## orpiment (arsenic(III) sulfide)
r2SCAN+rVV10 results
formation enthalpy: -0.17 eV per atom
expt.: formation enthalpy -85.8 kJ/mol (α, orpiment, 298.15 K)